[r²SCAN+rVV10] NaHf4Cu2Si4As2Te2Cl (I4/mmm): V/N = 19.2 Å³/atom
[r2SCAN meta-GGA] Nb2Ga3 (Fdd2): absorptive part of the interband relative permittivity at 0.5 eV = 59, absorptive part of the interband relative permittivity at 0.75 eV = 41, absorptive part of the interband relative permittivity at 1 eV = 31, absorptive part of the interband relative permittivity at 1.25 eV = 24, absorptive part of the interband relative permittivity at 1.5 eV = 22, absorptive part of the interband relative permittivity at 2 eV = 19
[r²SCAN+U+rVV10] Mn5SnO12 (C2/m): opposite-spin valence band edge below the VBM = 0.19 eV, absolute difference between majority- and minority-spin CBM energies = 0.88 eV
[r²SCAN+rVV10] Al(100) deposited on Gd2BiO2(001), lattice match 3: work of separation per unit area = 2.20 J/m^2, shortest interfacial contact distance = 3.01 Å, contact potential = 0.307 eV
[SevenNet-0 (machine-learned potential)] SnPbGe3Si3 (Pm), (001) plane strained biaxially by +0.8%: lowest Γ-point phonon frequency excluding acoustic modes (imaginary reported as negative) = 41.22 cm-1
[r2SCAN meta-GGA] BaAu2Si2 (P4/nmm): CIE L* = 75, CIELAB a* = 4, b* value = 0.00, chroma (C*ab) = 4
[r2SCAN meta-GGA] KLi4Ag3Cl12 (Im-3): average K Bader charge = 0.88 e, average Li Bader charge = 0.91 e, average Ag Bader charge = 0.89 e, average Cl Bader charge = -0.60 e
[r2SCAN meta-GGA] ZrV4Mn5 (P4/mmm): calculated density = 6.54 g/cm³
[HSE06 hybrid DFT] ordered BiTe0.5S0.5 (R3m): V/N = 28.2 Å³/atom
[r²SCAN+rVV10] K4Ce3ScS8 (R-3m): NN Sc–S separation = 2.68 Å, NN Ce–S separation = 2.84 Å, NN K–S separation = 3.16 Å
[r2SCAN meta-GGA] Mn6NiRh5 (Immm): (ρλ)_max (worst transport axis) = 13.5 ×10⁻¹⁶ Ω m², current spin polarisation P = 22 %
[r2SCAN meta-GGA] Ag3AsO4 (P-43n), titanium at the arsenic position, 1 of 4 replaced: mean density of states in a window of roughly ±0.4 eV centred on EF = 0.394 states/eV per atom